First-principles data

crystal, space group, theory, Cv (T = 50 K) [J/(mol K)], Cv (T = 100 K) [J/(mol K)], Cv (T = 200 K) [J/(mol K)], Cv (T = 298 K) [J/(mol K)], Cv (T = 600 K) [J/(mol K)], Cv (T = 1000 K) [J/(mol K)], lab value
Cd2ZnTe3, Cc, r²SCAN+rVV10, 73.8, 118.8, 140.4, 145.2, 148.8, 149.4, -
Ac2BiIrO8, P-1, r2SCAN, 55, 113, 197, 240, 282, 293, -
KFe2S3, Cmcm, r2SCAN, 46.2, 84.0, 122.4, 135.6, 145.8, 148.2, -
ZrS2, R-3m, r²SCAN+rVV10, 14.7, 36.6, 60.0, 67.5, 72.9, 74.1, ZrS2 (P-3m1): heat capacity = 68.8 J/(mol K) (298 K)
Hg2As3Br, C2/c, r²SCAN+rVV10, 74.4, 111.6, 136.8, 143.4, 148.2, 148.8, -
ScOCl, Pmmn, r²SCAN+rVV10, 11.4, 27.6, 50.7, 61.2, 70.8, 73.2, -
Ba3Pt2ZrO9, P63/mmc, r2SCAN, 74, 154, 252, 302, 351, 366, -
SrCrTeO6, P312, r2SCAN, 27.0, 66.6, 127.8, 164.7, 205.2, 216.9, -
Mg2NiO3, Immm, r²SCAN+U, 4.8, 30.0, 84.6, 113.4, 139.2, 145.8, -
BaZnOSe, Cmcm, r2SCAN, 33.6, 64.4, 85.2, 92.0, 97.6, 98.8, -
Tb4N2Se3, C2/m, r2SCAN, 71.1, 135.0, 181.8, 200.7, 217.8, 222.3, -
α-Sm2S3, Pnma, r2SCAN, 32.0, 73.0, 106.5, 116.0, 122.5, 124.0, -